Computed values

| compound | space group | method | result |
|---|---|---|---|
| RhPtBi2 | Pm | r2SCAN | mean Bader charge (Rh) -0.40 e; mean Bader charge (Pt) -0.77 e; mean Bader charge (Bi) 0.59 e |
| MgRhSi | P4/nmm | r2SCAN | mean Bader charge (Mg) 1.59 e; mean Bader charge (Rh) -1.23 e; mean Bader charge (Si) -0.36 e |
| ordered Mg0.5Cd0.5Se | Pc | r²SCAN+rVV10 | mean Bader charge (Mg) 1.65 e; mean Bader charge (Cd) 0.81 e; mean Bader charge (Se) -1.23 e |
| C10H13Cl3N4Ni | Cc | r²SCAN+rVV10 | mean Bader charge (Ni) 1.11 e; mean Bader charge (C) 0.31 e; mean Bader charge (N) -1.33 e; mean Bader charge (H) 0.24 e; mean Bader charge (Cl) -0.68 e |
| YScMg | P4/nmm | r2SCAN | mean Bader charge (Mg) -0.41 e |
| MnIn3Br5 | I4/mcm | r²SCAN+U+rVV10 | mean Bader charge (Mn) 1.30 e; mean Bader charge (In) 0.74 e; mean Bader charge (Br) -0.70 e |
| Cs2Hg3Br8 | Cm | r²SCAN+rVV10 | mean Bader charge (Cs) 0.86 e; mean Bader charge (Hg) 0.66 e; mean Bader charge (Br) -0.46 e |
| Ni14IrZn | Amm2 | r2SCAN | mean Bader charge (Ni) 0.02 e; mean Bader charge (Ir) -0.65 e; mean Bader charge (Zn) 0.41 e |